Simulation summary

When GdOCl in P4/nmm is calculated with DFT (r2SCAN), the √⟨u²⟩ per Cartesian component for Gd at 0 K is 0.032 Å, the √⟨u²⟩ per Cartesian component for O at 0 K is 0.053 Å and the √⟨u²⟩ per Cartesian component for Cl at 0 K is 0.057 Å.
We ran r2SCAN+rVV10 on monoclinic Cs<sub>2</sub>Li<sub>2</sub>PuS<sub>4</sub> in C2/m and found that its absolute value of eQV_zz/h at the lithium nucleus is 0.056 MHz and its highest zero-field quadrupole resonance frequency of the Li nuclei is 0.031 MHz.
When the (010) facet of orthorhombic CsSnF<sub>3</sub> (cesium trifluorostannate) in Pnma (6.8 Å film) is calculated with HISS+SOC, the theoretical bandgap energy is 3.94 eV.
When orthorhombic CrNdS<sub>3</sub> in Pnma (at 600 K) is calculated with DFT (r2SCAN), the lattice contribution to the thermal conductivity is 2.5 W/(m K), the k<sub>L</sub> (no isotope scattering) is 2.5 W/(m K), the lattice thermal conductivity at a grain size of 100 nm is 2.0 W/(m K), the lattice contribution to the thermal diffusivity is 1.2 mm²/s, the C<sub>V</sub> is 2.10 MJ/(m³ K) and the heat-capacity-weighted anharmonic phonon linewidth as a percentage of frequency is 2.3.
When a gamma-caesium lead triiodide(010) slab in Pnma (9.5 Å film) is calculated with LAK, the surface EA is 2.75 eV.
When filled skutterudite As<sub>12</sub>CaRu<sub>4</sub> is calculated with hybrid DFT (HSE06), the theoretical bandgap energy is 0.00 eV.
We ran DFT (r2SCAN) on tetragonal Co<sub>2</sub>NbV in P4/mmm and found that its unscreened free-carrier plasma energy ħω_p is 3.95 eV, its lowest plasmon frequency is 16.72 eV, its total solar absorptance of an opaque surface is 44 %, its luminous transmittance T<sub>lum</sub> for a 10 nm thin film is 16 %, its spectral width of the indefinite-permittivity range is 0.00 eV and its absorptive part ε<sub>2</sub> of the interband dielectric function averaged from 800 to 2500 nm is 30.
When tetragonal CrGaO<sub>6</sub>Pt in P4<sub>2</sub>nm is calculated with DFT (r2SCAN), the saturation magnetic polarisation J<sub>s</sub> is 0.13 T and the spin polarization P at the Fermi energy is 100 %.
We ran DFT (r2SCAN) on an electron trapped by its own lattice distortion in oldhamite (calcium monosulfide) (remark: no self-trapped carrier was found) and found that its energy gain upon self-trapping is 0.00 eV.
When AgTaS3 in Cmcm (at 300 K) is calculated with DFT (r2SCAN), the lattice thermal conductivity along the a axis is 5.5 W/(m K), the lattice thermal conductivity along the b axis is 1.3 W/(m K) and the lattice thermal conductivity along the c axis is 6.2 W/(m K).
When monoclinic Au<sub>3</sub>RhSb<sub>2</sub> in P2<sub>1</sub>/m is calculated with r2SCAN+rVV10, the average volume per atom is 19.9 Å³ per atom.
We ran r2SCAN+rVV10 on monoclinic Sn<sub>2</sub>P<sub>2</sub>Se<sub>6</sub> (tin hexaselenohypodiphosphate) in P2<sub>1</sub>/c and found that its energy above hull (E<sub>hull</sub>) is 12 meV/atom, its cohesion energy is 3.32 eV atom⁻¹, its ρ<sub>calc</sub> is 4.97 g/cc and its ΔH<sub>f</sub> (incl. SOC) is -0.288 eV atom⁻¹. Experimentally, it has a density of 5.056 g/cm³ (single crystal, calculated from X-ray cell).
When monoclinic Ga<sub>3</sub>Mn<sub>4</sub>Ti<sub>2</sub> in C2/m is calculated with DFT (r2SCAN), the C11 is 136 GPa, the C12 is 74.6 GPa, the C13 is 37.1 GPa, the C22 is 128 GPa, the C23 is 74.9 GPa and the C33 is 195 GPa.
We ran r2SCAN+rVV10 on Fm-3m ThN(100) on P63mc InN(10-10) and found that its d<sub>min</sub> (film–substrate) is 2.20 Å and its dipole potential step across the interface is -2.12 eV.
When a native magnesium interstitial (Mg<sub>i</sub>) in tetragonal MgSe<sub>2</sub>Zn in I-42d (in the growth that favours it most) is calculated with r2SCAN+rVV10 with HSE06 band edges, the formation energy (charge +2, Fermi level at VBM) is -1.47 eV and the formation energy (charge -2, Fermi level at VBM) is 10.10 eV.
When rhombohedral Ge<sub>5</sub>S<sub>3</sub>Se<sub>2</sub> in R-3m is calculated with WC, the average volume per atom is 20.6 Å³ per atom.